Simulation summary

According to r2SCAN, Mg4Ag5Ga2 (C2/m) has an interband ε2 (3 eV) of 9.4 and an interband ε2 (5 eV) of 2.3.
At the r2SCAN+rVV10 level, P3121 GeO2(10-10) with a Pnma LaInO3(110) overlayer shows a shortest distance across of 1.74 Å.
According to r2SCAN, WAl (P4/nmm) has a net moment of 0.00 μB/atom.
At the r2SCAN+D4 level, Er4C2O (R-3m) shows a barrier to sliding of 6.44 meV/Å² and a barrier to sliding, at the harder gap if there are two of 6.44 meV/Å².
At the r2SCAN level, BiCuO3 (P21/c) (T/K = 600) shows a median speed (heat carriers along the best direction) of 1.4 km/s and a median lifetime (heat carriers along the best direction) of 5.2 ps.
According to r2SCAN, NbPdGe (Pnma) has a unscreened plasma energy of free electrons of 2.74 eV, a least unscreened plasma energy over polarisations of 2.54 eV, a lowest plasmon of 18.91 eV, a sunlight absorbed by an opaque piece of 46 %, a daylight through a 10 nm film of 19 % and a width of hyperbolic range of 0.00 eV.
At the r2SCAN+U level, MnZr(AsO4)2 (I-4m2) shows an energy of formation of -2.19 eV/atom.
According to strained cells' stresses (r2SCAN+U), CsCu3O2 (P-3m1) (temperature: 600, bands: hse06, carriers: holes, doping: 19) has a longitudinal modulus, as AMSET was given it of 36 GPa.
According to HSE06, a (0 0 1)-oriented CoGeS surface (P21/c) (terminated by Ge over S, from the bulk band edges) has a surface electron affinity of 4.44 eV.
According to r2SCAN+rVV10, a (1 3 1)-oriented Sr6Se5S surface (C2/m) (terminated by Sr6Se5S over Sr6Se5S) has an outer atoms move out from slab middle (Sr) of -0.07 Å, an outer atoms move out from slab middle (Se) of 0.04 Å and an outer atoms move out from slab middle (S) of -0.07 Å.
At the HSE06 level, TlCu2ZrF8 (C2/m) shows a sizes of the largest moments within atomic spheres (Cu) of 0.43 μB.
According to r2SCAN with independent particles and HSE06's gap, at long wavelengths, zircon-type yttrium orthovanadate (single point on the r2SCAN geometry) has a refractive index of 2.03 and a birefringence of 0.168. In the lab, YVO4 (I41/amd) shows a refractive index of 2.1 (tetragonal, single crystal, average index) and a size of the birefringence of 0.23 (tetragonal, single crystal, at 589 nm).